HSE06 run on (01-1) C20H32CdN4O6S2 surface in P-1, top layer H (out of C2O2NH2), then H, 2 H (out of NH2), C2H (out of C3H3), CH2 (out of C3H3), N (out of NH2), 3 H, H, H, C2O2NH (out of C2O2NH2) and C2OH2, from the bulk band edges finished: surface electron affinity = 1.86 eV
r²SCAN run on K2CaSn2S4 in C2/m, (100) surface, 13.0 Å film finished: surface electron affinity = 2.81 eV
HSE06 run on (110) MgCd2Se2S surface in Cmc21, top layer MgCdSeS, then MgCdSeS, from the bulk band edges finished: surface electron affinity = 4.17 eV
HSE06 run on beta-PtO2 in Pnnm, (100) surface, ending in O over Pt, from the bulk band edges finished: surface electron affinity = 6.62 eV
HSE06 run on Mg2Cd2TeSe3 in C2, (001) surface, ending in half a plane of Se over Cd, from the bulk band edges finished: surface electron affinity = 4.58 eV
HSE06 run on MgSnGe2O6 in R3, 2D sheet, 1L (remark: doubtful) finished: surface electron affinity = 1.94 eV
HSE06+D3(BJ) run on SnZnTe2 in P63mc, 2D sheet, number of layers: 2 (remark: doubtful) finished: surface electron affinity = 5.45 eV
r²SCAN+rVV10 run on (210) luzonite-type In3GaAs4 surface in P-43m, top layer half a layer of InGa, then As, from the bulk band edges finished: surface electron affinity = 4.62 eV
HSE06 run on (101) BaLa2ZnO5 surface in I4/mcm, top layer half a layer of O, then La, from the bulk band edges finished: surface electron affinity = 1.31 eV
r²SCAN run on (010) CuCo(PO4)2 surface in P21/m, top layer O, then O and CuCoP2O4, from the bulk band edges finished: surface electron affinity = 7.97 eV
HSE06 run on (100) double perovskite Ba2MgUO6 surface, top layer half a layer of Ba2O2, then MgUO4, from the bulk band edges finished: surface electron affinity = 0.99 eV
GGA-PBEsol run on (100) Ga5P2AsSb2 surface in Imm2, 8.1-Å-thick slab finished: surface electron affinity = 4.13 eV
HSE12s run on (110) Cs5HF4 surface in I4/m, 6.7-Å-thick slab finished: surface electron affinity = 0.57 eV
HSE06 run on (010) PbSnS2 surface in C2/m, 12.3-Å-thick slab (remark: doubtful: the cells may differ in a second way, such as a distortion that only some of them made, so their differences needn't come from the stated change) finished: surface electron affinity = 3.25 eV
MVS run on RuAsSe in P21/c, (110) surface, 8.2 Å film finished: surface electron affinity = 4.95 eV
r²SCAN run on (10-11) Ba3CaPdO6 surface in R-3c, top layer Ba, then O, from the bulk band edges finished: surface electron affinity = 1.87 eV
HSE06 run on (010) InAl2NAs2 surface in Cm, 5.6-Å-thick slab finished: surface electron affinity = 4.17 eV
HSE06 run on CoFCl, neutral Cl monovacancy (V_Cl) in a sheet, 36 atoms/cell (remark: doubtful) finished: electron affinity = 4.86 eV
HSE06 run on Zn2Ge2AsP3 in C2, (11-1) surface, ending in ZnGeAsP over ZnGeP2, from the bulk band edges finished: surface electron affinity = 3.67 eV
HSE06 run on Ba(NH3)(BH4)2 in Pnma, (100) surface, ending in 2 H (out of H2B) over B (out of H2B) and H, from the bulk band edges finished: surface electron affinity = 1.14 eV
HSE06 run on (001) In2AsP surface in P-4m2, top layer half a layer of In, then P, from the bulk band edges finished: surface electron affinity = 4.15 eV
HSE06 run on ruarsite (RuAsS), (100) face, top layer S, then Ru, from the bulk band edges finished: surface electron affinity = 5.05 eV
HSE06 run on (011) SrRh2O4 surface in Pmmn, top layer half a layer of O, then Sr, from the bulk band edges finished: surface electron affinity = 2.28 eV
r²SCAN run on (100) LiEu2(CN2)Br3 surface in Fd-3m, top layer half a layer of Br, then Br, from the bulk band edges finished: surface electron affinity = 2.14 eV